PbHgTc2O8 (space group R-3m)
functional: r²SCAN
average electron effective mass: 1.30 m_0

Rb6BaBr8 (space group Fm-3m)
functional: r2SCAN+rVV10
average electron effective mass: 0.40 m_0

Mg3AlGaS6 (space group R3m)
functional: GGA-PBEsol
average electron effective mass: 0.35 m_0

uranyl metavanadate (space group Pnma)
functional: r²SCAN
average electron effective mass: 13.00 m_0

CsKTe (space group P4/nmm)
functional: r2SCAN+rVV10
average electron effective mass: 0.28 m_0

ZnVCl4 (space group P2/m)
functional: r2SCAN+U+rVV10
average electron effective mass: 0.59 m_0

rhombohedral lanthanum aluminum oxide, +1.5% shear deformation between [0001] and [11-20]
functional: vdW-DF2
average electron effective mass: 0.81 m_0

Sr2AlV11O22 (space group Amm2)
functional: r2SCAN+U
average electron effective mass: 10.00 m_0

Sr2LaAgF8 (space group I4/mmm)
functional: TASK
average electron effective mass: 0.99 m_0

carbon diselenide (space group P42/mnm)
functional: optPBE-vdW
remark: doubtful
average electron effective mass: 1.16 m_0

C9H8ClNO3 (space group P-1), pressure: 3 GPa
functional: HSE06+D3
average electron effective mass: 2.55 m_0

ZrPtS4 (space group P2/m), uniaxial strain ∥ [001]: -0.5%
functional: optB88-vdW
average electron effective mass: 0.44 m_0

KLiCe2Se4 (space group Cmcm)
functional: r2SCAN+rVV10
average electron effective mass: 1.00 m_0

Cs3Pt2O4 (space group Cmcm)
functional: r²SCAN
average electron effective mass: 13.00 m_0

C10H16CdN6NiO2 (space group C2/c)
functional: r2SCAN+rVV10
average electron effective mass: 13.00 m_0

Pb3SSeTe (space group P3m1)
functional: GLLB-SC
average electron effective mass: 0.16 m_0